Calculated properties

According to r2SCAN+rVV10, TeSe2O6 (space group P21/c) has a unit cell volume (18 atoms) of 285.5 Å³. According to r2SCAN+rVV10, Cu5Be2I9 (space group P1) has a unit cell volume (Z = 1) of 450.9 Å³ and a volume per atom of 28.18 Å³.